Task: estimate the r2SCAN result for a sheet of Sb4SSeTe4 (+2% uniaxial strain along a shortest lattice vector).
Answer: in-plane transverse strain -1.279 %